According to r2SCAN+rVV10, KScPuCl6 (P-31c) has a conduction-band effective mass of 17.00 m_e.
At the r2SCAN+rVV10 level, PaCl3 (Cmcm, no. 63) shows a conduction-band effective mass of 1.90 m_e.